Computed values

TlReBr6 (C2/c); r²SCAN+rVV10; energy above hull: 10 meV/atom; cohesive energy: 2.94 eV/atom; states at Fermi level: 0.44 per eV per atom; unenhanced Sommerfeld coefficient: 8.24 mJ/(mol K²); density: 6.01 g/cm³; formation energy with spin-orbit coupling: -0.507 eV/atom
Li2Mo3S4 (P1); r²SCAN, harmonic, at constant volume; harmonic heat capacity at 298 K by r2SCAN: 194.4 J/(mol K)
Ta2VF12 (P-1); r²SCAN+U+rVV10; isochoric heat capacity (50 K): 76 J/(mol K); isochoric heat capacity (100 K): 160 J/(mol K); isochoric heat capacity (200 K): 256 J/(mol K); isochoric heat capacity (298 K): 303 J/(mol K); isochoric heat capacity (600 K): 352 J/(mol K); isochoric heat capacity (1000 K): 366 J/(mol K)
non-crystalline Si–B–Ca–Y–O (15.6 at.% Si, 11 at.% B, 6.1 at.% Ca, 5.3 at.% Y and 61.9 at.% O); r²SCAN+rVV10 (remark: a learned potential made the glass); vibrational entropy at 300 K: 1.89 k_B per atom; zero-point energy: 99.4 meV/atom
Ba2Au4ZnGa3 (P-4m2); r2SCAN; energy above hull: 10 meV/atom; cohesive energy: 3.38 eV/atom; states at Fermi level: 0.61 per eV per atom; unenhanced Sommerfeld coefficient: 14.4 mJ/(mol K²); density: 9.75 g/cm³; formation energy with spin-orbit coupling: -0.619 eV/atom
KIrGe (P4/nmm); r2SCAN; energy above hull: 0.0 meV/atom; cohesive energy: 4.33 eV/atom; states at Fermi level: 0.14 per eV per atom; unenhanced Sommerfeld coefficient: 0.99 mJ/(mol K²); density: 6.99 g/cm³; formation energy with spin-orbit coupling: -0.352 eV/atom
PdGeSe (P21/c); r2SCAN; energy above hull: 12 meV/atom; cohesive energy: 3.93 eV/atom; states at Fermi level: 0.06 per eV per atom; unenhanced Sommerfeld coefficient: 0.42 mJ/(mol K²); density: 7.38 g/cm³
Ir2CrSi (I4/mmm); r2SCAN; energy above hull: 47 meV/atom; cohesive energy: 6.09 eV/atom; states at Fermi level: 0.27 per eV per atom; unenhanced Sommerfeld coefficient: 2.52 mJ/(mol K²); density: 14.53 g/cm³; formation energy with spin-orbit coupling: -0.469 eV/atom
Yb (Fm-3m); r2SCAN; energy above hull: 24 meV/atom; cohesive energy: 2.02 eV/atom; states at Fermi level: 0.75 per eV per atom; unenhanced Sommerfeld coefficient: 1.78 mJ/(mol K²); density: 8.18 g/cm³; formation energy with spin-orbit coupling: 0.000 eV/atom [experimental value: cohesive energy = 152.09 kJ/mol, or 1.5763 eV per atom (atomisation enthalpy at 298 K, vapor pressure), Sommerfeld coefficient = 2.9 mJ/(mol K²), density = 6.972 g/cm³ (fcc, 298 K)]
TaNi2 (I4/mmm); PBEsol+DMFT; electronic heat capacity coefficient γ: 3.423 mJ/(mol K²)
Er10Mn13C18 (I-43m); r2SCAN; energy above hull: 0.0 meV/atom; states at Fermi level: 0.14 per eV per atom; unenhanced Sommerfeld coefficient: 13.5 mJ/(mol K²); density: 8.46 g/cm³; net moment without 4f moments: 4.87 μB per formula unit
Mo2GaSi (P63/mmc); PBEsol+DMFT; electronic heat capacity coefficient γ: 6.364 mJ/(mol K²)